DFT results

With PET-OMat-S (machine-learned potential), we obtain for Y2Pd2CdHgGe4 (C222) a unit cell volume of 401.2 Å³ and a number of formula units Z of 2.
Calculations on copper monoxide (P4_2/mmc) with r2SCAN yield a unit cell volume of 43.16 Å³ and a number of formula units Z of 2.
Calculations on AlB2-type calcium disilicide with r2SCAN yield a unit cell volume of 61.08 Å³ and a number of atoms in the cell of 3.
Calculations on FeNbNi14 (P4/mmm) with r2SCAN yield a unit cell volume of 176.3 Å³ and a number of atoms in the cell of 16.
With r2SCAN, we obtain for BaCaO4Si (Pnma) a unit cell volume (Z = 4) of 411.9 Å³.
With r2SCAN+U+rVV10, we obtain for KV3Si6O17 (Cc) a unit cell volume of 1741 Å³ and a number of atoms in the cell of 108.
Calculations on tungsten mononitride (P6_3mc) with HISS+SOC yield a unit cell volume (16 atoms) of 158.5 Å³.
Calculations on AlN2Y (Pmmn) with PBEsol yield a unit cell volume (Z = 2) of 91.64 Å³.